Computed values

| Crystal | Symmetry | Case | Theory | Remark | Substitution energy [eV] |
|---|---|---|---|---|---|
| Cd2SeTe | Cm, #8 | Al_Cd defect (site 3 of 4), sublattice concentration 1/16 | DFT (PBEsol) | - | 0.52 |
| wurtzite GaAs | P63mc | Ni substituting for Ga, 1 in 18 | DFT (r2SCAN) | doubtful | 1.64 |
| Hf4Rh3Ru | I4/mmm, #139 | Ta_Hf defect, sublattice concentration 1/16 | SOGGA | - | 1.21 |
| GaSr3Zn3 | P-1, #2 | Cu_Zn defect (next to 2 Zn), sublattice concentration 1/12 | DFT (r2SCAN) | - | 0.37 |
| Mo4S2Se5Te | Pm | Nb substituting for Mo (next to 2 S, 3 Se and 1 Te), 1 in 16 | MACE-MPA-0+D3(BJ) (machine-learned potential) | - | -0.46 |
| Ge2S3Se5Sn2 | P3m1, #156 | In_Sn defect (next to 6 Se), sublattice concentration 1/6 | rev-vdW-DF2 | doubtful: it includes the strain energy of another functional's geometry | 0.15 |
| YAgAl4Ge2 | R-3m | Pb substituting for Ag, 1 in 4 | DFT (r2SCAN) | - | 2.63 |
| chalcopyrite ZnGeP2 | I-42d | Te substituting for Ge, 1 in 8 | r²SCAN+rVV10 | - | 3.01 |
| CoO4P | Pnma, #62 | Mg_Co defect, sublattice concentration 1/8 | r²SCAN+rVV10 | not the ground state | -3.08 |
| La5Cu2Bi | I4/mcm | Sb substituting for Bi, 1 in 4 | DFT (PBEsol) | - | -0.46 |
| Mo2S7Sn2Te | Cm, #8 | W_Mo defect, sublattice concentration 1/6 | GAM | doubtful: it includes the strain energy of another functional's geometry | 0.28 |
| Cd4Hg3MgS8 | P3m1, #156 | Sb_Hg defect (site 3 of 3), sublattice concentration 1/9 | SevenNet-l3i5 (machine-learned potential) | - | 0.69 |
| KNaCu2Te2 | P-3m1 | Bi substituting for Te, 1 in 8 | PBEsol+D3(BJ) | doubtful: it includes the strain energy of another functional's geometry | 1.65 |
| Al3NiPt | P3m1, #156 | Co_Pt defect, sublattice concentration 1/6 | DFT (PBEsol) | - | 1.28 |
| Hf5Si3 | P63/mcm, #193 | Ru_Si defect, sublattice concentration 1/12 | optB86b-vdW | doubtful: it includes the strain energy of another functional's geometry | 1.57 |
| InSb-I | - | Ti_In defect, sublattice concentration 1/16 | SCAN | doubtful: it includes the strain energy of another functional's geometry | 0.80 |
| 2H-AlCuO2 | P63/mmc, #194 | P_O defect, sublattice concentration 1/16 | WC | doubtful: it includes the strain energy of another functional's geometry | 7.57 |
| Pt2CuAl | P4/mmm | Ag substituting for Cu, 1 in 8 | DFT (PBEsol) | - | 0.77 |
| AlCo2Ta | Fm-3m, #225 | Pb_Al defect, sublattice concentration 1/8 | DFT (r2SCAN) | - | 2.86 |
| chalcopyrite GeSb2Zn | - | Te_Sb defect, sublattice concentration 1/16 | PET-MAD-S 1.6 (machine-learned potential) | - | 0.08 |
| Se2Te4W3 | P-6m2, #187 | Sb_Se defect, sublattice concentration 1/8 | MACE-MPA-0 (machine-learned potential) | doubtful: it includes the strain energy of another functional's geometry | 1.82 |
| tetradymite-type Bi2Te2Se | R-3m | Cd substituting for Bi, 1 in 14 | SG4 | doubtful: it includes the strain energy of another functional's geometry | 0.60 |
| Ba2LaPd4Sn3 | C222, #21 | Ca_Ba defect, sublattice concentration 1/6 | DFT (PBEsol) | - | 0.20 |
| Hg3MgSe2Te2 | Cmm2, #35 | As_Se defect, sublattice concentration 1/8 | SCAN+rVV10 | doubtful: it includes the strain energy of another functional's geometry | 1.29 |